DFT results

r²SCAN run on orthorhombic Y₂Zn₃ [Immm, orthorhombic] finished: states at the Fermi level = 0.78 per eV per atom
r2SCAN+rVV10 run on monoclinic Ta₂IrS₆ [C2/m, monoclinic] finished: states at the Fermi level = 0.14 per eV per atom
r²SCAN run on orthorhombic ScPtCu [Cmcm, orthorhombic] finished: states at the Fermi level = 0.43 per eV per atom
r²SCAN run on Heusler ScCu₂In finished: states at the Fermi level = 0.36 per eV per atom